Simulation summary

* trigonal H3ISr2 (space group P-3m1): diffusion Monte Carlo on cohesion (with LDA's fixed nodes, against r2SCAN) DMC correction to the cohesive energy 0.03 eV per atom
* rhombohedral Al3SbTe3 (space group R3m): diffusion Monte Carlo on cohesion (with LDA's fixed nodes, against r2SCAN) DMC correction to the cohesive energy 0.06 eV per atom